Computed values

1. Si6Ge5C [P31m, no. 157]: DFT-HSE06 unit-cell volume 227.7 Å³, number of atoms in the cell 12
2. URe2 [Cmcm]: DFT-PBEsol unit cell volume (24 atoms) 421.1 Å³